1. Y6CN2O3 [C2/m]: BEEF-vdW unit cell volume 354.2 Å³, number of atoms in the cell 24
2. CdBa [Pm-3m]: LDA unit cell volume 68.13 Å³, number of formula units Z 1
3. GaInPSb [P21/m]: r2SCAN unit cell volume 186.4 Å³, number of formula units Z 2
4. GaAl2F9 [P-3m1]: LDA unit cell volume 143.1 Å³, number of atoms in the cell 12
5. nordenskiöldine (CaB2SnO6): PBE unit cell volume (hexagonal axes, 30 atoms) 342.6 Å³, volume per atom 11.42 Å³
6. WVSi2C4 [P3m1]: MACE-MPA-0 (machine-learned potential) unit cell volume (8 atoms) 88.99 Å³
7. TaVSi2AsP [P4mm]: SevenNet-0 (machine-learned potential) unit cell volume (Z = 1) 89.06 Å³
8. HgBeGe2As4 [Fmm2]: PBEsol unit cell volume 712.2 Å³, number of atoms in the cell 32, volume per atom 22.26 Å³
9. Mn2Sb3O6Cl [P2/c]: r²SCAN+U+rVV10 unit cell volume 799.2 Å³, number of formula units Z 4
10. Fe3Zn10P11S36 [P1]: r²SCAN+rVV10 unit cell volume (Z = 1) 1187 Å³, volume per atom 19.79 Å³
11. Cd3HgSe8 [R-3]: r²SCAN+rVV10 unit cell volume (hexagonal axes) 886.0 Å³, number of formula units Z 3
12. VInZnO4F2 [Pna21]: HSE06 unit cell volume (Z = 4) 459.0 Å³
13. SnK2GeO4 [C2]: LAK unit cell volume (16 atoms) 277.8 Å³
14. Nb2LiKO6 [R3m]: r2SCAN unit cell volume (hexagonal axes) 382.5 Å³, number of formula units Z 3, volume per atom 12.75 Å³
15. thortveitite (Sc2Si2O7) [C2/m]: rigid-ion Morse (force field) unit cell volume 256.5 Å³, number of atoms in the cell 22
16. GaInI2 [Pmma]: rev-vdW-DF2 unit cell volume 277.8 Å³, number of formula units Z 2